Simulation summary

[r²SCAN+rVV10] C₉H₄ClNO₄ in P2₁/c: electrons per atom (filled shells, N 2p) = 1.8, band centre from the valence band top (filled shells, N 2p) = -8.10 eV, electrons per atom (filled shells, Cl 3p) = 5.0, band centre from the valence band top (filled shells, Cl 3p) = -3.47 eV
[r²SCAN+rVV10] RbPuSiS₄ in P1̄: electrons per atom (filled shells, S 3p) = 4.7, band centre from the valence band top (filled shells, S 3p) = -2.91 eV
[r²SCAN+rVV10] C₉H₈MnO₆ in P2₁: electrons per atom (filled shells, Mn 3d) = 5.2, band centre from the valence band top (filled shells, Mn 3d) = -1.59 eV, electrons per atom (filled shells, H 1s) = 0.6, band centre from the valence band top (filled shells, H 1s) = -6.90 eV, electrons per atom (filled shells, C 2p) = 2.5, band centre from the valence band top (filled shells, C 2p) = -6.03 eV
[r2SCAN] NaBaY(BO₃)₂ in R3̄: electrons per atom (filled shells, O 2p) = 5.0, band centre from the valence band top (filled shells, O 2p) = -2.44 eV
[r2SCAN] ScCr₂Ga₄ in I4/mmm: electrons per atom (filled shells, Ga 4p) = 2.3, band centre from the Fermi level (filled shells, Ga 4p) = -3.91 eV
[r²SCAN+rVV10] C₁₆H₁₆N₂O₃ in P1̄: electrons per atom (filled shells, C 2p) = 2.7, band centre from the valence band top (filled shells, C 2p) = -5.50 eV, electrons per atom (filled shells, H 1s) = 0.7, band centre from the valence band top (filled shells, H 1s) = -5.95 eV, electrons per atom (filled shells, O 2p) = 4.5, band centre from the valence band top (filled shells, O 2p) = -3.87 eV
[r²SCAN+rVV10] C5H5CuN4 in Pca21: electrons per atom (filled shells, H 1s) = 0.5, band centre from the valence band top (filled shells, H 1s) = -7.52 eV
[r²SCAN+U] La₂Cu(SeO₃)₄ in P2₁/c: electrons per atom (filled shells, Se 4p) = 2.1, band centre from the valence band top (filled shells, Se 4p) = -4.68 eV, electrons per atom (filled shells, O 2p) = 4.8, band centre from the valence band top (filled shells, O 2p) = -2.56 eV
[r2SCAN] Ca₂RuAuN in P4/mmm: electrons per atom (filled shells, Ru 4d) = 7.2, band centre from the Fermi level (filled shells, Ru 4d) = -1.96 eV, electrons per atom (filled shells, Au 5d) = 9.9, band centre from the Fermi level (filled shells, Au 5d) = -4.39 eV, electrons per atom (filled shells, N 2p) = 4.3, band centre from the Fermi level (filled shells, N 2p) = -4.55 eV
[r²SCAN+U] La4NiFe3O12 in P-1: electrons per atom (filled shells, La 5d) = 1.1, band centre from the Fermi level (filled shells, La 5d) = -3.43 eV, electrons per atom (filled shells, La 4f) = 0.2, band centre from the Fermi level (filled shells, La 4f) = -2.53 eV, electrons per atom (filled shells, Ni 3d) = 8.1, band centre from the Fermi level (filled shells, Ni 3d) = -3.64 eV
[r2SCAN] ScTi₂ in P6̄2m: electrons per atom (filled shells, Sc 3d) = 2.0, band centre from the Fermi level (filled shells, Sc 3d) = -1.17 eV, electrons per atom (filled shells, Ti 3d) = 2.9, band centre from the Fermi level (filled shells, Ti 3d) = -1.03 eV
[r²SCAN+rVV10] Rb3YPu2S6 in C2/m: electrons per atom (filled shells, Rb 4p) = 6.0, band centre from the valence band top (filled shells, Rb 4p) = -11.46 eV, electrons per atom (filled shells, Y 4d) = 1.7, electrons per atom (filled shells, Pu 6d) = 2.0, electrons per atom (filled shells, Pu 5f) = 5.3, band centre from the valence band top (filled shells, Pu 5f) = -0.60 eV
[r2SCAN] BaAu2Si in Pm: electrons per atom (filled shells, Ba 5p) = 6.0, band centre from the Fermi level (filled shells, Ba 5p) = -14.14 eV, electrons per atom (filled shells, Au 5d) = 9.7, band centre from the Fermi level (filled shells, Au 5d) = -5.01 eV, electrons per atom (filled shells, Si 3p) = 3.6, band centre from the Fermi level (filled shells, Si 3p) = -2.87 eV
[r2SCAN] Sc5TiGa6 in C2/m: electrons per atom (filled shells, Sc 3d) = 1.9, band centre from the Fermi level (filled shells, Sc 3d) = -1.80 eV, electrons per atom (filled shells, Ti 3d) = 2.9, band centre from the Fermi level (filled shells, Ti 3d) = -1.50 eV, electrons per atom (filled shells, Ga 4s) = 1.2, band centre from the Fermi level (filled shells, Ga 4s) = -6.62 eV
[r2SCAN] Y₃AlO₆ in R3̄: electrons per atom (filled shells, Y 4d) = 1.2, band centre from the valence band top (filled shells, Y 4d) = -2.15 eV, electrons per atom (filled shells, Al 3p) = 0.7, band centre from the valence band top (filled shells, Al 3p) = -3.13 eV, electrons per atom (filled shells, O 2p) = 5.0, band centre from the valence band top (filled shells, O 2p) = -1.65 eV
[r²SCAN+rVV10] SmYbSe₃ in Cmcm: electrons per atom (filled shells, Sm 5d) = 1.8, electrons per atom (filled shells, Yb 5d) = 1.9, electrons per atom (filled shells, Yb 4f) = 13.4, band centre from the Fermi level (filled shells, Yb 4f) = -1.39 eV, electrons per atom (filled shells, Se 4p) = 4.6, band centre from the Fermi level (filled shells, Se 4p) = -2.04 eV
[r2SCAN] MgPdTe in Pnma: electrons per atom (filled shells, Pd 4d) = 9.5, band centre from the Fermi level (filled shells, Pd 4d) = -3.50 eV, electrons per atom (filled shells, Te 5s) = 1.8, band centre from the Fermi level (filled shells, Te 5s) = -12.53 eV, electrons per atom (filled shells, Te 5p) = 4.9, band centre from the Fermi level (filled shells, Te 5p) = -4.10 eV
[r2SCAN] Zr₆RuTe₂ in P6̄2m: electrons per atom (filled shells, Zr 4d) = 3.2, band centre from the Fermi level (filled shells, Zr 4d) = -1.92 eV, electrons per atom (filled shells, Ru 4d) = 7.3, band centre from the Fermi level (filled shells, Ru 4d) = -2.63 eV, electrons per atom (filled shells, Te 5s) = 1.6, band centre from the Fermi level (filled shells, Te 5s) = -13.17 eV
[r²SCAN+rVV10] C13H14N2O3S in P-1: electrons per atom (filled shells, C 2p) = 2.7, band centre from the valence band top (filled shells, C 2p) = -5.06 eV, electrons per atom (filled shells, H 1s) = 0.7, band centre from the valence band top (filled shells, H 1s) = -5.84 eV, electrons per atom (filled shells, O 2p) = 4.4, band centre from the valence band top (filled shells, O 2p) = -3.94 eV
[r2SCAN] LaMnB₄ in Pbam: electrons per atom (filled shells, La 5d) = 2.1, band centre from the Fermi level (filled shells, La 5d) = -3.85 eV, electrons per atom (filled shells, La 4f) = 0.2, band centre from the Fermi level (filled shells, La 4f) = -2.39 eV, electrons per atom (filled shells, Mn 3d) = 5.6, band centre from the Fermi level (filled shells, Mn 3d) = -2.59 eV
[r²SCAN+rVV10] LaY₂ScBi₄ in P2/m: electrons per atom (filled shells, La 5d) = 2.1, electrons per atom (filled shells, La 4f) = 0.2, band centre from the Fermi level (filled shells, La 4f) = -1.44 eV, electrons per atom (filled shells, Y 4d) = 1.9, electrons per atom (filled shells, Sc 3d) = 1.7, band centre from the Fermi level (filled shells, Sc 3d) = -1.87 eV
[r2SCAN] CsAuF3 in C2/m: electrons per atom (filled shells, Cs 5p) = 6.0, band centre from the valence band top (filled shells, Cs 5p) = -6.87 eV, electrons per atom (filled shells, Au 5d) = 9.1, band centre from the valence band top (filled shells, Au 5d) = -2.51 eV, electrons per atom (filled shells, F 2p) = 5.6, band centre from the valence band top (filled shells, F 2p) = -3.99 eV
[r2SCAN] Ti₂Pd₉Sb in P4/mmm: electrons per atom (filled shells, Ti 3d) = 2.6, band centre from the Fermi level (filled shells, Ti 3d) = -2.85 eV, electrons per atom (filled shells, Pd 4d) = 9.3, band centre from the Fermi level (filled shells, Pd 4d) = -3.38 eV, electrons per atom (filled shells, Sb 5s) = 1.6, band centre from the Fermi level (filled shells, Sb 5s) = -10.07 eV
[r2SCAN] BiSnF₅ in C2/c: electrons per atom (filled shells, Sn 5p) = 0.8, band centre from the valence band top (filled shells, Sn 5p) = -3.31 eV, electrons per atom (filled shells, F 2p) = 5.6, band centre from the valence band top (filled shells, F 2p) = -3.89 eV
[r2SCAN] Ca₂NiH₄ in C2/c: electrons per atom (filled shells, Ni 3d) = 9.1, band centre from the valence band top (filled shells, Ni 3d) = -1.12 eV, electrons per atom (filled shells, H 1s) = 1.5, band centre from the valence band top (filled shells, H 1s) = -4.36 eV
[r2SCAN] ZrBe₁₃ in Fm3̄c: electrons per atom (filled shells, Zr 4d) = 2.8, band centre from the Fermi level (filled shells, Zr 4d) = -2.24 eV
[r2SCAN] Ca₂Ni₆GeC in R3̄m: electrons per atom (filled shells, C 2p) = 3.6, band centre from the Fermi level (filled shells, C 2p) = -5.65 eV
[r2SCAN] Sc₃InAl in Cmcm: electrons per atom (filled shells, Sc 3d) = 1.9, band centre from the Fermi level (filled shells, Sc 3d) = -1.26 eV, electrons per atom (filled shells, In 5s) = 1.2, band centre from the Fermi level (filled shells, In 5s) = -6.08 eV, electrons per atom (filled shells, In 5p) = 2.5, band centre from the Fermi level (filled shells, In 5p) = -2.59 eV
[r2SCAN] CaWN₃ in C2/m: electrons per atom (filled shells, W 5d) = 3.6, band centre from the valence band top (filled shells, W 5d) = -4.24 eV, electrons per atom (filled shells, N 2p) = 4.1, band centre from the valence band top (filled shells, N 2p) = -3.33 eV
[r2SCAN] VFe₆Sn in P4/mmm: electrons per atom (filled shells, V 3d) = 3.9, band centre from the Fermi level (filled shells, V 3d) = -2.67 eV, electrons per atom (filled shells, Fe 3d) = 6.8, band centre from the Fermi level (filled shells, Fe 3d) = -2.79 eV, electrons per atom (filled shells, Sn 5s) = 1.4, band centre from the Fermi level (filled shells, Sn 5s) = -9.02 eV
[r2SCAN] Pd₁₅CuBi₄ in P4/mmm: electrons per atom (filled shells, Bi 6p) = 2.9, band centre from the Fermi level (filled shells, Bi 6p) = -4.70 eV
[r²SCAN+U] Ca2NiSbO6 in P-1: electrons per atom (filled shells, O 2p) = 5.2, band centre from the valence band top (filled shells, O 2p) = -2.29 eV